Q: What does DFT (PBE) give for O6PaRa2Sc (Fm-3m)?
A: The calculated minimum vertical gap between the valence and conduction bands is 3.40 eV.

Task: estimate the HSE06 hybrid DFT result for Cl4SrTl2 (I4/mmm).
Answer: calculated minimum vertical gap between the valence and conduction bands 4.57 eV

Q: What does HSE06 hybrid DFT give for LiZnVO4 (Cmcm)?
A: The calculated minimum vertical gap between the valence and conduction bands is 4.57 eV.

Task: estimate the r2SCAN+U result for nickel(III) fluoride (NiF3) (R-3).
Answer: calculated minimum vertical gap between the valence and conduction bands 1.60 eV

Task: estimate the HSEsol result for Lu2S2Se (Immm).
Answer: calculated minimum vertical gap between the valence and conduction bands 3.10 eV, ρ_calc 6.49 g cm⁻³ and E_hull (compound itself excluded from the hull) 2 meV/atom

Task: estimate the HSEsol result for HSeY (P63/mmc).
Answer: calculated minimum vertical gap between the valence and conduction bands 2.60 eV, ρ_calc 5.80 g cm⁻³ and E_hull (compound itself excluded from the hull) 31 meV/atom

Q: What does HSE06 hybrid DFT give for Cu3Li5O32Re8 (P3)?
A: The calculated minimum vertical gap between the valence and conduction bands is 3.31 eV and the ρ_calc is 2.06 g cm⁻³.

Task: estimate the HSE06 hybrid DFT result for rubidium silver bismuth chloride (Rb2AgBiCl6) (Fm-3m).
Answer: calculated minimum vertical gap between the valence and conduction bands 3.83 eV